DFT results

- Na2BiNpO6 [P21/c]: DFT-r2SCAN main component Vzz of the EFG tensor at Na -0.77 ×10²¹ V/m², η of the EFG at Na 0.20, absolute value of eQV_zz/h at the sodium nucleus 1.95 MHz, highest nuclear quadrupole resonance frequency of sodium 0.980 MHz, main component Vzz of the EFG tensor at Bi -5.13 ×10²¹ V/m², η of the EFG at Bi 0.88
- Mg2Pd4SnBi [R-3m, #166]: DFT-r2SCAN main component Vzz of the EFG tensor at Mg 0.28 ×10²¹ V/m², η of the EFG at Mg 0.00, absolute value of eQV_zz/h at the magnesium nucleus 1.35 MHz, highest nuclear quadrupole resonance frequency of magnesium 0.404 MHz, main component Vzz of the EFG tensor at Sn -2.69 ×10²¹ V/m², η of the EFG at Sn 0.00